Simulation summary

[phonons alone in PBEsol, at 300 K] LaAuAl3 (space group I4mm, #107): electron mean free path at 300 K = 16.6 nm
[phonons alone in PBEsol, at 300 K] Ti3SnB4 (space group P-6m2, #187): electron mean free path at 300 K = 17.1 nm
[phonons alone in PBEsol, at 300 K] CsTi2Sb2H (space group P4/mmm): electron mean free path at 300 K = 7.3 nm
[phonons alone in PBEsol, at 300 K] BaAg2GaAs (space group I4mm, #107): electron mean free path at 300 K = 9.1 nm
[phonons alone in PBEsol, at 300 K] TcRh2 (space group P-6m2, #187): electron mean free path at 300 K = 6.5 nm
[phonons alone in PBEsol, at 300 K] LaRhSi (space group P213, #198): electron mean free path at 300 K = 4.9 nm
[phonons alone in PBEsol, at 300 K] Sc4H7 (space group P-43m): electron mean free path at 300 K = 11.6 nm
[phonons alone in PBEsol, at 300 K] W3MoC4 (space group P-6m2): electron mean free path at 300 K = 23.4 nm
[phonons alone in PBEsol, at 300 K] Zr2SnSb3 (space group P-4m2, #115): electron mean free path at 300 K = 7.6 nm
[phonons alone in PBEsol, at 300 K] La2Pd2GeAs (space group P-6m2, #187): electron mean free path at 300 K = 3.2 nm
[phonons alone in PBEsol, at 300 K] CaAl2Ge2 (space group P-3m1, #164): electron mean free path at 300 K = 13.7 nm
[phonons alone in PBEsol, at 300 K] MgTi3ON3 (space group P4/mmm, #123): electron mean free path at 300 K = 4.0 nm